Q: What does r2SCAN give for CeB2C2 in Pbam?
A: The unit cell volume is 222.0 Å³ and the number of atoms in the cell is 20.

Task: estimate the r2SCAN result for VOs in Pm-3m.
Answer: unit cell volume (Z = 1) 27.26 Å³

Q: What does MACE-MPA-0+D3(BJ) (machine-learned potential) give for ScGaO₃ in R3c?
A: The unit cell volume (hexagonal axes) is 322.0 Å³ and the number of atoms in the cell is 30.

Q: What does r²SCAN+D3(BJ) give for SiSSe in Ima2?
A: The unit cell volume is 317.2 Å³ and the number of atoms in the cell is 12.

Q: What does r2SCAN give for Nb8Ir in I4/mmm?
A: The unit cell volume (Z = 2) is 314.5 Å³ and the volume per atom is 17.47 Å³.

Task: estimate the r2SCAN result for Ni₂MnIn in Fm-3m.
Answer: unit cell volume 219.6 Å³, number of formula units Z 4 and volume per atom 13.73 Å³

Q: What does r2SCAN give for Ti₃Mo₃B₄ in Amm2?
A: The unit cell volume is 225.8 Å³ and the number of formula units Z is 2.

Q: What does r2SCAN give for NaPtP in P213?
A: The unit cell volume is 242.9 Å³ and the number of atoms in the cell is 12.